Calculated properties

intermetallic La8ZnIn2 [C2/m, no. 12] | DFT-r2SCAN | volume: 33 Å³/atom